| crystal | space group | method | remark | result |
|---|---|---|---|---|
| In2BP2As | Cm | DFT-HSE06 | - | unit-cell volume 250.5 Å³; number of atoms in the cell 12 |
| CsCu5TeSe2 | Pm | DFT-r2SCAN | - | unit-cell volume (Z = 1) 182.1 Å³; volume per atom 20.23 Å³ |
| Ag2ZnSnS4 | Pc | BEEF-vdW | - | unit-cell volume 388.8 Å³; number of atoms in the cell 16 |
| RbAgBr2 | R-3m, rhombohedral | PET-OMat-S (machine-learned potential) | - | unit-cell volume (hexagonal axes) 388.5 Å³; number of atoms in the cell 12 |
| CuGaTe2 | P3m1 | DFT-PBEsol | - | unit-cell volume (Z = 1) 107.7 Å³ |
| Mo3Ru | P4/mmm, tetragonal | OFR2 | - | unit-cell volume (4 atoms) 60.12 Å³ |
| Li2ZnBr2Cl2 | Cmm2, orthorhombic | r2SCAN+D3(BJ) | - | unit-cell volume 338.3 Å³; number of formula units Z 2; volume per atom 24.16 Å³ |
| MgSbTe2I | C2/m, monoclinic | DFT-r2SCAN | - | unit-cell volume (20 atoms) 671.2 Å³; volume per atom 33.56 Å³ |
| Ba4ICl7 | Pm | PBE+D3(BJ) | - | unit-cell volume 363.6 Å³; number of formula units Z 1 |
| W | Im-3m | WC | - | unit-cell volume 31.53 Å³; number of atoms in the cell 2; volume per atom 15.76 Å³ |
| BaMgAg2Au | Imm2, orthorhombic | HISS | - | unit-cell volume 256.7 Å³; number of formula units Z 2 |
| NaBiO3 | R-3c | SevenNet-0 (machine-learned potential) | - | unit-cell volume (hexagonal axes, 30 atoms) 420.0 Å³ |
| K3PtAs | Cmcm, orthorhombic | r2SCAN+rVV10 | - | unit-cell volume (20 atoms) 638.6 Å³ |
| BaBiSbB2O7 | R3, rhombohedral | DFT-PBEsol | - | unit-cell volume (hexagonal axes, Z = 3) 504.3 Å³ |
| Cr4ZnGeC2 | P-6m2, hexagonal | SevenNet-l3i5 (machine-learned potential) | - | unit-cell volume (Z = 1) 88.94 Å³ |
| BaSr3O3 | Imm2 | DFT-r2SCAN | - | unit-cell volume 778.0 Å³; number of atoms in the cell 28 |
| Hf2Zr2TiN5 | R-3m, rhombohedral | DFT-PBEsol | - | unit-cell volume (hexagonal axes, 30 atoms) 334.3 Å³; volume per atom 11.14 Å³ |
| Hf2ZrTiS4Se4 | C2/m, monoclinic | r2SCAN+D3(BJ) | - | unit-cell volume 555.4 Å³; number of formula units Z 2 |
| Sn3GeO8 | Immm, orthorhombic | DFT-r2SCAN | - | unit-cell volume (24 atoms) 273.1 Å³ |
| CsBi4Te6 | C2/m, monoclinic | B3LYP | it relaxed far from the starting structure | unit-cell volume 3692 Å³; number of formula units Z 8 |
| Ti2NbMo5 | P4/mmm, tetragonal | PET-OMAD-S (machine-learned potential) | - | unit-cell volume (16 atoms) 248.1 Å³ |
| BaMnNiP2 | I-4m2, tetragonal | DFT-PBEsol | - | unit-cell volume 174.9 Å³; number of formula units Z 2; volume per atom 17.49 Å³ |
| pyrite-type CdS2 | - | rSCAN | - | unit-cell volume (Z = 4) 255.5 Å³ |
| Au2GeS3 | Cc, monoclinic | DFT (LDA) | - | unit-cell volume (24 atoms) 496.5 Å³; volume per atom 20.69 Å³ |
| La2Ni4ZnSi3 | P-4m2 | DFT-r2SCAN | - | unit-cell volume 162.8 Å³; number of formula units Z 1 |
| PbTiO2Se | P4/mmm, tetragonal | DFT-PBEsol | - | unit-cell volume 80.76 Å³; number of atoms in the cell 5; volume per atom 16.15 Å³ |
| Tl3Cr2USe6 | C2/m, monoclinic | r2SCAN+rVV10 | - | unit-cell volume (24 atoms) 605.5 Å³ |
| Ag2AuSn5P6 | P-3m1, trigonal | DFT-r2SCAN | - | unit-cell volume 305.5 Å³; number of atoms in the cell 14; volume per atom 21.82 Å³ |
| TiW3S6Se2 | R-3m | AM05 | - | unit-cell volume (hexagonal axes) 641.8 Å³; number of formula units Z 3 |
| TaWN2 | Imm2 | DFT-PBE | - | unit-cell volume 85.15 Å³; number of formula units Z 2; volume per atom 10.64 Å³ |
| LaSc3N4 | Cmmm, orthorhombic | DFT-r2SCAN | - | unit-cell volume (Z = 2) 211.4 Å³; volume per atom 13.21 Å³ |
| CaMg5Sb4 | P-3m1, trigonal | DFT (LDA) | - | unit-cell volume 258.7 Å³; number of formula units Z 1; volume per atom 25.87 Å³ |